[r²SCAN] Os2Ge3 (Pbcn), 189Os Mössbauer effect: average isomer shift relative to a ¹⁸⁹Ir source = 1.10 mm/s
[r²SCAN] TiOsGe (Ima2), 189Os Mössbauer effect: average isomer shift relative to a ¹⁸⁹Ir source = 0.26 mm/s
[r²SCAN] Ba4ZrOs3O12 (R-3m), 189Os Mössbauer effect: average isomer shift relative to a ¹⁸⁹Ir source = 0.80 mm/s